HSE12 predicts that Mg6Rh2Pt intermetallic (P-3m1, trigonal) has a density of states within about 0.4 eV of the Fermi level of 0.205 states/eV per atom. HSE06 predicts that PuB12 (plutonium boride) (Fm-3m, cubic) has a density of states within about 0.4 eV of the Fermi level of 0.102 states/eV per atom, a spin polarisation near the Fermi level of 13.94 % and a largest spin moment on one atom of 4.299 μB. r²SCAN gives Ru substituting for Fe in FeCo2 (P-3m1) (1 in 12) a density of states within about 0.4 eV of the Fermi level of 0.745 states/eV per atom, a spin polarisation near the Fermi level of -63.50 %, a net spin moment of the cell of 78.65 μB and a largest spin moment on one atom of 3.021 μB. optB88-vdW predicts that PtAuAl4 intermetallic (P4/mmm, tetragonal) (remark: doubtful) has a density of states within about 0.4 eV of the Fermi level of 0.398 states/eV per atom. PBEsol predicts that a Co-on-Pd substitution in La3Pd2Ni7 intermetallic (C2/m, monoclinic) (1 of 6 replaced) has a density of states within about 0.4 eV of the Fermi level of 0.833 states/eV per atom, a spin polarisation near the Fermi level of -13.39 %, a net spin moment of the cell of 1.984 μB and a largest spin moment on one atom of 1.128 μB. LDA predicts that Ni2N (nickel nitride) (Pbcn, orthorhombic) (at the lattice parameters of Mn2N) has a density of states within about 0.4 eV of the Fermi level of 0.994 states/eV per atom. r²SCAN gives a Bi-on-Zr substitution in Hf3Zr2CN4 (I4/mmm, tetragonal) (1 of 10 replaced) (remark: doubtful) a density of states within about 0.4 eV of the Fermi level of 0.255 states/eV per atom. PBEsol gives Zr2TiCo3Cu6 intermetallic (Fmmm, orthorhombic) a density of states within about 0.4 eV of the Fermi level of 0.385 states/eV per atom.